- Cu₂HgGeSeTe₃ [Cm, No. 8]: SevenNet-0 (machine-learned potential) cell volume 452.2 Å³, number of atoms in the cell 16
- AgCuAl4 [P4/mmm]: r²SCAN cell volume (Z = 1) 102.5 Å³
- MgCr₂O₇ [P2₁, No. 4]: r²SCAN cell volume 286.6 Å³, number of formula units Z 2
- Ti₂CN [R3̄m, No. 166]: r²SCAN cell volume (hexagonal axes) 235.4 Å³, number of atoms in the cell 24
- SrLaAsTe [R3m]: HSE06+D3 cell volume (hexagonal axes, Z = 3) 378.5 Å³
- CdHgSTe [R3m]: PBEsol+D3 cell volume (hexagonal axes) 337.1 Å³, number of formula units Z 3
- Sc2Te2S2O13 [P-1]: r²SCAN cell volume (Z = 2) 511.5 Å³
- Be₄Si₃BC₃N [R3m, No. 160]: r²SCAN cell volume (hexagonal axes, 36 atoms) 312.8 Å³
- Tm6CoBi2 [P-62m]: r²SCAN cell volume (Z = 1) 237.2 Å³
- Zr2Ti2Ag [Cmmm]: r²SCAN cell volume 391.5 Å³, number of atoms in the cell 20
- Lu₆Mn₂Fe [P6̄2m, No. 189]: r²SCAN cell volume (Z = 1) 213.2 Å³, volume per atom 23.69 Å³
- Be₄GeN₄ [P4₂/nmc, No. 137]: r²SCAN cell volume (Z = 2) 142.2 Å³
- Ba3Sr3Sn2Te8 [Pm]: HSE cell volume (16 atoms) 628.6 Å³, volume per atom 39.29 Å³
- HfO2 [Pca21]: r2SCANh cell volume (12 atoms) 132.8 Å³
- KCeSiSe₄ [P2₁, No. 4]: r2SCAN+rVV10 cell volume (Z = 2) 398.9 Å³
- Sr₂In₂Se₅ [Ima2, No. 46]: SevenNet-0 (machine-learned potential) cell volume (Z = 4) 1107 Å³